Calculated properties

Sc2AlGaN4 in Cm by DFT-PBE -> cell volume V (16 atoms) 166.9 Å³